First-principles data

* Ti3Te5 (P-1): r²SCAN+rVV10 elastic constant (C45) -1.1 GPa, elastic constant (C46) -3.7 GPa, elastic constant (C56) -1.0 GPa
* YbGa2Al2 (I4/mmm, #139): DFT-r2SCAN elastic constant (C11) 124 GPa, elastic constant (C12) 31.0 GPa, elastic constant (C13) 45.5 GPa, elastic constant (C33) 151 GPa, elastic constant (C44) 39.2 GPa, elastic constant (C66) 38.6 GPa
* Na3SrB5O10 (P-1, #2): DFT-r2SCAN elastic constant (C11) 105 GPa, elastic constant (C12) 47.0 GPa, elastic constant (C13) 45.8 GPa, elastic constant (C22) 73.6 GPa, elastic constant (C23) 34.1 GPa, elastic constant (C33) 105 GPa
* C14H30N4O10 (P-1, #2): r²SCAN+rVV10 elastic constant (C11) 30.7 GPa, elastic constant (C12) 17.0 GPa, elastic constant (C13) 18.3 GPa, elastic constant (C22) 20.3 GPa, elastic constant (C23) 15.0 GPa, elastic constant (C33) 40.3 GPa
* Ca2MgRuO6 (P21/c, #14): DFT-r2SCAN elastic constant (C44) 96.1 GPa, elastic constant (C55) 75.9 GPa, elastic constant (C66) 66.5 GPa, elastic constant (C15) -0.1 GPa, elastic constant (C25) 2.3 GPa, elastic constant (C35) -8.0 GPa
* TlNb2PS10 (Pc): r²SCAN+rVV10 elastic constant (C11) 36.0 GPa, elastic constant (C12) 10.9 GPa, elastic constant (C13) 17.6 GPa, elastic constant (C22) 36.2 GPa, elastic constant (C23) 15.7 GPa, elastic constant (C33) 91.8 GPa
* BaPt2In (R-3m, #166): DFT-r2SCAN elastic constant (C11) 133 GPa, elastic constant (C12) 70.1 GPa, elastic constant (C13) 27.2 GPa, elastic constant (C33) 90.2 GPa, elastic constant (C44) 17.2 GPa, elastic constant (C14) -0.7 GPa
* Ba4YPt3O12 (C2/m): DFT-r2SCAN elastic constant (C11) 165 GPa, elastic constant (C12) 65.0 GPa, elastic constant (C13) 81.2 GPa, elastic constant (C22) 169 GPa, elastic constant (C23) 79.3 GPa, elastic constant (C33) 216 GPa
* ordered NbTe0.5S1.5 (Pm, #6): r²SCAN+rVV10 elastic constant (C46) -2.4 GPa
* Y2WCrSi2C (Cm): DFT-r2SCAN elastic constant (C11) 260 GPa, elastic constant (C12) 91.1 GPa, elastic constant (C13) 66.2 GPa, elastic constant (C22) 198 GPa, elastic constant (C23) 93.8 GPa, elastic constant (C33) 247 GPa
* Ba2Zn2As2O (C2/m, #12): DFT-r2SCAN elastic constant (C44) 30.6 GPa, elastic constant (C55) 34.5 GPa, elastic constant (C66) 30.3 GPa, elastic constant (C15) 2.3 GPa, elastic constant (C25) 11.2 GPa, elastic constant (C35) -0.7 GPa
* NbW3 (Fm-3m, #225): DFT-r2SCAN elastic constant (C11) 492 GPa, elastic constant (C12) 181 GPa, elastic constant (C44) 110 GPa